First-principles data

## baddeleyite-type tantalum oxynitride
r2SCAN results
net moment per formula unit: 0.00 μB

## InS4 in I-4
HSE06 results
net moment per formula unit: 0.00 μB

## Cs2PuBr4Cl2 in C2/m
r2SCAN+rVV10 results
net moment per formula unit: 0.00 μB

## ZnBeSe2 in P3m1
r2SCAN results
net moment per formula unit: 0.00 μB

## CaScHf3N5 in R3m
r2SCAN results
net moment per formula unit: 0.00 μB

## Fe3Cu in Cmmm
LDA results
net moment per formula unit: 5.38 μB

## In2SbTe in P4/mmm
r2SCAN+rVV10 results
net moment per formula unit: 0.00 μB

## Hg2Ni3TeO8 in P4332
r2SCAN+U results
remark: the magnetic order is undecided
net moment per formula unit: 2.00 μB

## Co2O(PO4) in P4_122
r2SCAN results
net moment per formula unit: 0.00 μB

## Fe3Pt in P4/mmm
r2SCAN results
net moment per formula unit: 9.0 μB

## TaOI2 in C2/m
HSE06+D3 results
net moment per formula unit: 0.00 μB

## CoIn2PbO6 in R3
rMS-RPBEl results
remark: another spin order may be lower
net moment per formula unit: 3.04 μB

## CoMnO3 in R-3
PBE results
net moment per formula unit: 0.00 μB

## Ba2GdAmO6 in Fm-3m
r2SCAN results
net moment per formula unit: 0.00 μB

## Cs2PtNpO6 in I4/mmm
r2SCAN results
net moment per formula unit: 0.00 μB

## In2CoSn in P6_3/mmc
mTASK results
remark: another spin order may be lower
net moment per formula unit: 1.37 μB

## BaCu5Al2Ge in Cmcm
r2SCAN results
net moment per formula unit: 0.00 μB

## inverse Heusler Mn2RuSn in F-43m
r2SCAN results
remark: other calculations of this phase find no net moment
net moment per formula unit: 8.01 μB

## Ti3C2N in P-3m1
r2SCAN results
net moment per formula unit: 0.00 μB

## CoPdPt in P3m1
LDA results
remark: other calculations of this phase find no net moment
net moment per formula unit: 2.56 μB

## Y3IrO7 in C222_1
r2SCAN results
remark: not the ground state
net moment per formula unit: 2.00 μB

## K2Sc8S9 in P63/mmc
r2SCAN+rVV10 results
net moment per formula unit: 0.00 μB

## Ba2Ca3Y4O11 in C2/m
PBE results
net moment per formula unit: 0.00 μB

## Mg4In4SiTe12 in P3
r2SCAN+rVV10 results
net moment per formula unit: 0.00 μB

## stannite Cu2CoSiS4
r2SCAN results
net moment per formula unit: 0.00 μB

## Ba2Ag5AmS6 in C2/m
r2SCAN results
net moment per formula unit: 6.00 μB

## NH4GaF4 in I4/mcm
r2SCAN+rVV10 results
net moment per formula unit: 0.00 μB

## RuSi2P4 in Cm
r2SCAN results
net moment per formula unit: 0.00 μB

## Gd2ZrO5 in Cmcm
r2SCAN results
net moment per formula unit: 0.00 μB

## Tl2Ti2O7 in Fd-3m
r2SCAN+U results
net moment per formula unit: 0.00 μB

## Sc2Zr2MoTc7 in Pmmm
r2SCAN results
net moment per formula unit: 0.00 μB

## Na2AgI4 in Cm
r2SCAN+rVV10 results
net moment per formula unit: 0.00 μB